{"formula": "intermetallic MnNi₉Sn₂", "sg": "P4/mmm", "xc": "r2SCAN", "sizes of spin moments (with spin-orbit coupling, Mn) [μB]": 3.59, "net spin moment (with spin-orbit coupling) [μB per formula unit]": 6.65}
{"formula": "CaRhTeO₆", "sg": "P312", "xc": "r2SCAN", "sizes of spin moments (with spin-orbit coupling, Rh) [μB]": 0.50, "net spin moment (with spin-orbit coupling) [μB per formula unit]": 0.99}